Simulation summary

DFT (PBEsol) gives YInNAs (P3m1) a unit cell volume (4 atoms) of 89.23 Å³. DFT (PBEsol) predicts that Ti2In3 (P4/m) has a unit cell volume (Z = 2) of 192.4 Å³. DFT (PBEsol) predicts that CdPb₃SeTe₃ (Cm) has a unit cell volume of 488.1 Å³, a number of formula units Z of 2 and a volume per atom of 30.51 Å³. PET-MAD-S 1.6 (machine-learned potential) gives YGa4ScN6 (C2/m) a volume of the unit cell of 255.6 Å³ and a number of atoms in the cell of 24. DFT (PBEsol) gives ZrHf₄C₅ (R3̄m) a cell volume (hexagonal axes) of 369.4 Å³ and a number of formula units Z of 3. DFT (r2SCAN) predicts that CrWV₆ (Cmmm) has a unit-cell volume of 215.0 Å³ and a number of formula units Z of 2. MS2 predicts that PbTlI₃ (Pm3̄m) has a volume of the conventional unit cell (Z = 1) of 242.4 Å³. HSEsol gives Nb₂RbPSe₁₀ (Pc) a conventional cell volume of 760.5 Å³ and a number of formula units Z of 2. DFT (PBE) gives CuYOTe (P3m1) a cell volume V (Z = 1) of 85.85 Å³ and a volume per atom of 21.46 Å³. PET-OMat-S (machine-learned potential) gives PdCrAs (Pnma) a volume of the conventional unit cell (12 atoms) of 188.5 Å³. optB88-vdW gives W₃V (Cmmm) a unit cell volume of 123.8 Å³ and a number of atoms in the cell of 8. DFT (PBEsol) predicts that Ti₃Mg₂O₈ (P6₃mc) has a unit cell volume (26 atoms) of 282.3 Å³ and a volume per atom of 10.86 Å³. vdW-DF-cx predicts that W₂VTa (P4/mmm) has a unit cell volume (Z = 1) of 62.28 Å³ and a volume per atom of 15.57 Å³. DFT (LDA) predicts that scheelite-type MoSrO₄ has a conventional cell volume (24 atoms) of 329.2 Å³. DFT (LDA) predicts that Hg₂CdMgS₄ (Pm) has a unit cell volume of 189.9 Å³ and a number of formula units Z of 1. revTPSS gives Mg₃CTe (Pm3̄m) a volume of the unit cell (5 atoms) of 90.16 Å³ and a volume per atom of 18.03 Å³. DFT (PBEsol) predicts that Ca₂Sr₂As₂S (I4/mmm) has a unit cell volume of 411.8 Å³ and a number of formula units Z of 2. DFT (r2SCAN) predicts that InOF (Fddd) has a unit cell volume (Z = 16) of 605.8 Å³ and a volume per atom of 12.62 Å³. DFT (PBE) gives SnHf₂SiO₈ (I4̄m2) a unit-cell volume of 294.5 Å³ and a number of formula units Z of 2. DFT (r2SCAN) gives Ag₂MgSr₂ (C2/c) a cell volume V (20 atoms) of 588.6 Å³. PET-OMat-S (machine-learned potential) gives Co2O3 (Cmcm) (remark: not the ground state) a unit-cell volume (20 atoms) of 177.2 Å³. DFT (r2SCAN) predicts that beta-Ga₂Au₇ has a unit cell volume (Z = 3) of 463.3 Å³ and a volume per atom of 17.16 Å³. DFT (LDA) predicts that V₃Au₂S₆Te (P6̄2m) has a volume of the conventional unit cell of 196.3 Å³ and a number of formula units Z of 1. MS-PBEl gives GeC (P4₂/mnm) a unit cell volume (Z = 4) of 100.6 Å³. HISS gives CuAuBiSn2 (P3m1) a conventional cell volume (Z = 1) of 117.1 Å³. rev-vdW-DF2 predicts that BiPOS₂ (P4/nmm) has a unit cell volume of 182.3 Å³ and a number of formula units Z of 2. SCAN+rVV10 predicts that SrNiAuZn (R3m) has a cell volume (hexagonal axes, Z = 3) of 250.4 Å³. DFT (r2SCAN) predicts that ZnPd₆Zr (P4/mmm) has a unit cell volume of 122.7 Å³ and a number of formula units Z of 1. PET-OMat-S (machine-learned potential) predicts that Ir₈BaP₄ (I4/m) has a conventional cell volume of 438.3 Å³, a number of atoms in the cell of 26 and a volume per atom of 16.86 Å³. DFT (PBEsol) predicts that CaCN₂ (R3̄m) has a unit-cell volume (hexagonal axes, 12 atoms) of 171.0 Å³. DFT (PBE) gives Ti₇ZrN₄ (Amm2) a unit cell volume of 309.4 Å³, a number of formula units Z of 2 and a volume per atom of 12.89 Å³. DFT (r2SCAN) predicts that In2AlSb2As (P3m1) has a unit cell volume of 185.9 Å³, a number of formula units Z of 1 and a volume per atom of 30.99 Å³.